DFT results

r²SCAN predicts that HfRu2Ge (space group P4/mmm) (remark: doubtful: the k-mesh, or the interpolation on it, may be too coarse) has a basal-plane linear expansion coefficient α⊥ at 300 K of 7.331 ppm/°C and a c-axis coefficient of thermal expansion (CTE) at 300 K of 9.080 ppm/°C.